[DFT (PBEsol)] KMg4Sb3 [P4/mmm]: lattice constant a = 4.672 Å, c-axis length = 10.98 Å, calculated density = 3.474 g/cm³, ⟨dNN⟩ = 2.975 Å
[r2SCAN meta-GGA] V3MoRu2 [P4/mmm]: reflectivity at 450 nm = 63 %, reflectivity at 550 nm = 61 %, reflectivity at 633 nm = 60 %, reflectivity at 650 nm = 60 %
[r2SCAN meta-GGA] ScTa3Ru4 [Pmmm]: interband ε2 at 3 eV = 25, interband ε2 at 5 eV = 16
[r2SCAN meta-GGA] CuRh2O6 [Pmn21]: hole effective mass along the c axis = 4.0 m_e, hole effective mass along b = 4.8 m_e, hole effective mass along the a axis = 4.8 m_e
[r2SCAN+rVV10] bismuth diselenide (BiSe2) [C2/m]: C46 = -2.5 GPa
[r2SCAN+U] Ru2VO5 [I41/amd]: calculated density = 5.61 g/cm³, energy relative to competing phases = 153 meV atom⁻¹, total DOS at the Fermi energy = 0.34 per eV per atom
[r2SCAN+rVV10] RuAl(110)/ML MoSi2N4 contact: unrelaxed work of adhesion = 0.415 J/m2, vertical distance between the monolayer and the surface = 3.32 Å, contact work function = 4.88 eV, vacuum level shift on adding the 2D layer = -0.761 eV
[MACE-MPA-0 (machine-learned potential)] Nb2MoCo [P4/mmm]: C44 = 45.06 GPa, VRH Poisson's ratio = 0.367, longitudinal sound velocity vl (polycrystalline) = 5.623 km s⁻¹, polycrystalline transverse sound velocity = 2.579 km s⁻¹, θD from the mean sound velocity = 345.7 K
[r2SCAN+rVV10] C5H5BrN2 [P21/c]: C44 = 7.9 GPa, C55 = 8.2 GPa, C66 = 1.6 GPa, C15 = -5.0 GPa, C25 = 1.4 GPa, C35 = 1.3 GPa
[r2SCAN+SOC] Na2ZrSe3 [C2/m], electrons: thermopower at 900 K for a doping level of 1e+18 cm⁻³ = -750 μV K⁻¹, thermopower at 900 K for a doping level of 1e+19 cm⁻³ = -552 μV K⁻¹, thermopower at 900 K for a doping level of 1e+20 cm⁻³ = -356 μV K⁻¹, thermopower at 900 K for a doping level of 1e+21 cm⁻³ = -171 μV K⁻¹
[r2SCAN meta-GGA] Nb6InBi [Pm-3]: total ms (with SOC) = 0.73 μB per formula unit
[r2SCAN+U] SrVF5 [P21/c]: mean Bader atomic volume of strontium = 16.4 Å^3, mean Bader atomic volume of vanadium = 7.8 Å^3, mean Bader atomic volume of fluorine = 13.9 Å^3
[GFN1-xTB (tight binding)] Ga4BAs5 [I-4m2], [100] axis strained uniaxially by +2%: volume per atom = 21.8 A^3/atom
[DFT (PBEsol)] CsK2Rb2F5 [C2/m], [001] axis strained uniaxially by -3%: low-frequency dielectric constant = 7.6
[HSE06 hybrid DFT] SrCa2Ga3 [P4/mmm]: volume per atom = 26.4 A^3/atom
[r2SCAN+rVV10] NaScSe [P4/nmm], (001)-oriented surface: work function = 3.33 eV
[HSEsol] C11b Cr2Al [I4/mmm], external pressure of 6 GPa: calculated band gap = 0.00 eV
[r2SCAN+U] Mg14ZnFeO16 [P4/mmm]: max. atomic-sphere spin moment ms = 3.43 μ_B
[r2SCAN meta-GGA] Hf3Cu2Zn7 [R-3m]: bulk modulus B0 = 129 GPa
[r2SCAN meta-GGA] CeNi9Si4 [I4/mcm]: Fermi-level DOS projected onto Ce 5d orbitals (per eV per Ce atom) = 0.62, Fermi-level DOS projected onto Ce 4f orbitals (per eV per Ce atom) = 2.00, Fermi-level DOS projected onto Ni 3d orbitals (per eV per Ni atom) = 0.67, Fermi-level DOS projected onto Si 3p orbitals (per eV per Si atom) = 0.37
[r2SCAN meta-GGA] LiLaPt2O4 [P42/mmc], temperature: 300: maximum directional lattice thermal conductivity at 300 K from the Boltzmann transport equation with r2SCAN = 16.01 W/mK, κL (avg., isotopically pure, 300 K, r2SCAN-BTE) = 9.70 W/mK, four-phonon contribution to the total scattering rate of heat-carrying phonons at 300 K (BTE, r2SCAN) = 10.5 %, κ-weighted median phonon MFP (r2SCAN, BTE, 300 K) = 41.0 nm, r2SCAN phonon thermal conductivity in the a direction at 300 K from Boltzmann transport theory = 6.17 W/mK, lattice thermal conductivity along the b axis at 300 K (BTE, r2SCAN) = 6.17 W/mK
[r2SCAN+rVV10] Na2HfGeO5 [P4/nmm]: net magnetization = 0.00 Bohr magnetons per atom
[r2SCAN meta-GGA] SrAsF5 [Pbcm]: hole effective mass along the c axis = 1.6 m_e, hole effective mass along b = 5.3 m_e, hole effective mass along the a axis = 6.8 m_e
[r2SCAN+U] Ba2NiTaO6 [Fm-3m]: shortest Ta–O distance = 1.99 Å, shortest Ni–O distance = 2.04 Å, shortest Ba–O distance = 2.85 Å